Calculated properties

Q: What does r2SCAN meta-GGA give for PdNiAuIn2 [P3m1]?
A: The unit cell volume (Z = 1) is 89.88 Å³.

Task: estimate the PET-OMat-S (machine-learned potential) result for Mn2Fe3Co7 [Fmmm].
Answer: unit cell volume 504.6 Å³, number of formula units Z 4 and volume per atom 10.51 Å³

Task: estimate the DFT (PBEsol) result for Nb2MoAl [P42/mmc].
Answer: unit cell volume 130.0 Å³ and number of atoms in the cell 8

Q: What does r²SCAN+U give for RbKMnF6 [F-43m]?
A: The unit cell volume (36 atoms) is 664.6 Å³.

Q: What does r2SCAN meta-GGA give for CrRh4NiAl2 [P4/mmm] (remark: doubtful)?
A: The unit cell volume (Z = 1) is 105.6 Å³.

Task: estimate the DFT (PBEsol) result for LiZrPdAl [F-43m].
Answer: unit cell volume 249.6 Å³ and number of formula units Z 4

Q: What does r²SCAN+rVV10 give for Pb2PtSn3O12 [Cmmm]?
A: The unit cell volume is 447.1 Å³ and the number of atoms in the cell is 36.

Q: What does PET-OMat-S (machine-learned potential) give for In6Bi3Pt [Cm] (remark: doubtful: it relaxed to a cell whose proportions differ from the given one's by over 8%)?
A: The unit cell volume (20 atoms) is 614.2 Å³.

Task: estimate the r2SCAN meta-GGA result for KCo2S3 [Cmcm].
Answer: unit cell volume (Z = 4) 531.1 Å³ and volume per atom 22.13 Å³

Task: estimate the r2SCAN meta-GGA result for HfZrO2 [P-6].
Answer: unit cell volume 151.9 Å³, number of atoms in the cell 12 and volume per atom 12.66 Å³

Task: estimate the HSE06+D3 result for Ba2IBr3 [P-4m2].
Answer: unit cell volume 241.1 Å³, number of atoms in the cell 6 and volume per atom 40.18 Å³

Q: What does MACE-MPA-0 (machine-learned potential) give for RhAl3 [Pm-3m]?
A: The unit cell volume (Z = 1) is 57.46 Å³ and the volume per atom is 14.36 Å³.

Q: What does DFT-LDA give for Cd4HgSe5 [I-4m2]?
A: The unit cell volume is 559.5 Å³, the number of formula units Z is 2 and the volume per atom is 27.98 Å³.

Q: What does DFT (PBEsol) give for silver tetrabromomercurate (Ag2HgBr4) [I-4]?
A: The unit cell volume is 425.0 Å³ and the number of formula units Z is 2.

Q: What does SG4 give for CdHgSnSiP4 [Ama2]?
A: The unit cell volume is 731.6 Å³, the number of formula units Z is 4 and the volume per atom is 22.86 Å³.

Q: What does DFT-LDA give for CaB2HfO6 [R-3c]?
A: The unit cell volume (hexagonal axes, 60 atoms) is 651.2 Å³.